DFT results

formula	functional	remark	Allen-Feldman thermal conductivity at 300 K [W/(m K)]	thermal diffusivity at 300 K [mm²/s]
amorphous SiO₂-Al₂O₃-ZrO₂ (molar ratio 52.5:25:22.5)	r2SCAN+rVV10	a learned potential made the glass; this method failed its lab check; its conductivities tend to be low	0.885	0.440
amorphous Hf₀.₇₉La₀.₂₁O₁.₇N₀.₁₃	r2SCAN+rVV10	a learned potential made the glass; this method failed its lab check; its conductivities tend to be low	0.760	0.322